Computed values

PBEsol predicts that Cr2Nb2TaN5 (#44) (remark: another spin order may be lower) has a magnetic moment per formula unit of 4.62 μB.
r2SCAN gives SnCu7 (#225) a magnetic moment per formula unit of 0.00 μB.